Calculated properties

crystal & space group & case & functional & atomic volume [Å^3/atom] \\
\hline
BiSrF6 & R-3m, no. 166 & at a pressure of 8 GPa & PET-OMat-S (machine-learned potential) & 14 \\